Simulation summary

Ga3Cu4Ca2Ge (space group P-4m2); DFT-r2SCAN; volume of the unit cell: 174.2 Å³; number of atoms in the cell: 10